HSE06 predicts that a complex of the fluorine interstitial and a hafnium dopant on a silicon site in alpha-quartz O2Si (remark: Hf_Si–F_i can rearrange into a lower defect) has a total magnetic moment in charge state -1 of 0 μ_B.